DFT results

ordered Zr0.8Ti0.2 (Ibam, no. 72) / r2SCAN / N(EF) 1.04 per eV per atom
Sc3Co2Sn4 (C2/m) / r2SCAN / N(EF) 0.46 per eV per atom
ScMgAuAl (F-43m, no. 216) / r2SCAN / N(EF) 0.31 per eV per atom
Er2Al (Pnma, no. 62) / r2SCAN / N(EF) 0.71 per eV per atom
ordered NiGe0.75Si0.25 (Pm, no. 6) / r2SCAN / N(EF) 0.27 per eV per atom
Ta2Mo4Ga3C3 (C2/c) / r2SCAN / N(EF) 0.62 per eV per atom
Mg2PdPt9 (P4/mmm, no. 123) / r2SCAN / N(EF) 0.82 per eV per atom
BaPtGe2 (Cmcm) / r2SCAN / N(EF) 0.34 per eV per atom